orthorhombic As₂In₃Sb [Imm2, no. 44] by DFT (PBE) => unit cell volume 381.8 Å³, number of formula units Z 2